First-principles data

HSE06 hybrid DFT predicts that rubidium dodecahydro-closo-dodecaborate (Rb₂B₁₂H₁₂) [#202] has a computed band gap of 6.67 eV. r2SCAN meta-GGA gives MoPd₈ [#139] a computed band gap of 0.00 eV. DFT-LDA predicts that HfFe₄Al [#216] (noncollinear tetrahedral spin configuration) has a computed band gap of 0.00 eV. r²SCAN+U predicts that La7Ni8ScO16(O2)8 [P1] has a computed band gap of 1.01 eV. WC predicts that ordered Hf₀.₅Zr₀.₅N [#12] (+1% biaxial strain parallel to (001)) has a computed band gap of 0.00 eV. r²SCAN+D3(BJ) predicts that Cd₂TeCl₂ [#164] has a computed band gap of 0.38 eV. HSE06 hybrid DFT gives Mg₄Ta₂Pd₃Ir₃ [#123] a computed band gap of 0.00 eV. HSE06 hybrid DFT predicts that bischofite (MgCl₂·6H₂O) has a computed band gap of 6.47 eV.